Computed values

LaWO4 (C2/c) was studied in r2SCAN meta-GGA, where its mean distance from La to its 8 nearest neighbours equals 2.504 Å.